r2SCAN+rVV10 gives Ag2ZnGeTe4 (space group I-42m) an E_f of -0.2 eV per atom.
WC predicts that CdZn2PBr3 (space group Pm) has an E_f of -0.7 eV per atom.
r2SCAN+rVV10 predicts that IrBi2 (space group P21/c) has an E_f of -0.1 eV per atom.
PET-OMat-S (machine-learned potential) predicts that Co3Ag2Ru3 (space group P3m1) (remark: not the ground state) has an E_f of 0.3 eV per atom.
DFT (r2SCAN) predicts that Ca2PdZrO6 (space group C2/m) has an E_f of -2.6 eV per atom.
WC gives Hf2Nb2C2SeS (space group P3m1) (2 + 2 superlattice) (remark: doubtful: it includes the strain energy of another functional's geometry) an E_f of -1.1 eV per atom.
r2SCAN+D3 predicts that perovskite NaOsO3 has an E_f of -1.5 eV per atom.
DFT (r2SCAN) predicts that VCo3Zn2 (space group P4/mmm) has an E_f of 0.0 eV per atom.
DFT (r2SCAN) gives AuRhS2 (space group R-3m) an E_f of -0.5 eV per atom.
hybrid DFT (HSE06) gives Sc2O3 (space group R-3c) an E_f of -3.7 eV per atom. Experiment gives Sc2O3 (Ia-3) a formation enthalpy of -1908 kJ/mol.
DFT (r2SCAN) gives ZrCoAs (space group P4/nmm) an E_f of -0.2 eV per atom.
optB88-vdW gives TiW2Ru (space group Immm) an E_f of -0.2 eV per atom.
DFT (r2SCAN) gives Bi2NiMnO6 (space group P21/c) an E_f of -1.5 eV per atom.
r2SCAN+rVV10 gives Cs3AcBi2Te6 (space group C2/m) an E_f of -1.1 eV per atom.
r2SCAN+SOC predicts that FrNS3 (space group R3m) (remark: doubtful: it includes the strain energy of another functional's geometry) has an E_f of -0.1 eV per atom.
DFT (r2SCAN) predicts that Li2Cu5Zn5 (space group Pmm2) has an E_f of -0.1 eV per atom.
MS-B86bl predicts that Ti2C (space group P-3m1) (remark: doubtful: it includes the strain energy of another functional's geometry) has an E_f of -0.6 eV per atom.
hybrid DFT (HSE06) gives IrCoZnGa (space group F-43m) an E_f of -0.2 eV per atom.
r2SCAN+rVV10 predicts that La3AgO6 (space group P2/m) (remark: doubtful: it includes the strain energy of another functional's geometry) has an E_f of -3.0 eV per atom.
DFT (r2SCAN) predicts that Ca3Zn2As4 (space group C2/m) has an E_f of -1.0 eV per atom.
DFT (r2SCAN) gives KMgCrO4F (space group Pna21) an E_f of -2.5 eV per atom.
DFT (r2SCAN) predicts that Na2HfSO6 (space group R-3) has an E_f of -2.0 eV per atom.
DFT (r2SCAN) gives V6Cr5Rh (space group Immm) an E_f of -0.1 eV per atom.
DFT (LDA) predicts that Sc4PtAg2Ga (space group R-3m) (remark: doubtful: it includes the strain energy of another functional's geometry) has an E_f of -0.6 eV per atom.
r2SCAN+U gives NiB4O7 (space group F-43m) an E_f of -2.3 eV per atom.
DFT (r2SCAN) gives CoNi2Cu (space group R-3m) an E_f of 0.0 eV per atom.
DFT (r2SCAN) predicts that LaCm3Co8 (space group P-4m2) has an E_f of 0.0 eV per atom.
r2SCAN+rVV10 predicts that CaY2Te4 (space group P2/m) has an E_f of -1.7 eV per atom.
AM05 predicts that TiMoGe2Si2 (space group Amm2) has an E_f of -0.4 eV per atom.
DFT (r2SCAN) gives NaBi6O4(AsO4)4 (space group P-1) an E_f of -1.4 eV per atom.
DFT (r2SCAN) gives TaNbSi (space group Fmmm) an E_f of -0.6 eV per atom.
DFT (r2SCAN) predicts that Al2CrS4 (space group I-4) has an E_f of -1.1 eV per atom.